DFT results

When Cs2SbS2 [C2/m, monoclinic] is calculated with r2SCAN+rVV10, the unit cell volume (20 atoms) is 807.2 Å³.
We ran EAM (force field) on A15 W and found that its unit-cell volume is 122.0 Å³, its number of atoms in the cell is 8 and its volume per atom is 15.25 Å³.
We ran DFT (PBEsol) on GeSi2O6 [C2, monoclinic] and found that its unit cell volume is 234.7 Å³ and its number of formula units Z is 2.
We ran r2SCAN+U on Fe8CuBa7As16O44 [Amm2, orthorhombic] and found that its unit-cell volume (Z = 2) is 2438 Å³.
We ran r2SCAN+rVV10 on U2MgTl2Se6 [C2/m, monoclinic] and found that its cell volume V (Z = 2) is 665.5 Å³.
We ran r2SCAN+rVV10 on cristobalite-like GeSe2 [I-42d, tetragonal] and found that its unit cell volume is 325.2 Å³ and its number of atoms in the cell is 12.
We ran r2SCAN meta-GGA on Ga2PrCa [Amm2, orthorhombic] and found that its cell volume V is 212.3 Å³ and its number of atoms in the cell is 8.
We ran r2SCAN meta-GGA on Cu2HfIn [Fm-3m] and found that its volume of the unit cell is 256.0 Å³ and its number of atoms in the cell is 16.
When Rb2LiNbTe4 [Fddd] is calculated with r2SCAN+rVV10, the cell volume (64 atoms) is 2426 Å³.
We ran r2SCAN+SOC on RuB [P63/mmc, hexagonal] and found that its unit cell volume is 40.33 Å³ and its number of formula units Z is 2.
We ran r2SCAN meta-GGA on Cs2SiCl3F3 [Fmm2, orthorhombic] and found that its cell volume is 942.0 Å³ and its number of atoms in the cell is 36.
We ran r2SCAN meta-GGA on Cu2LaSrAs2 [P-3m1, trigonal] and found that its cell volume V is 131.4 Å³ and its number of formula units Z is 1.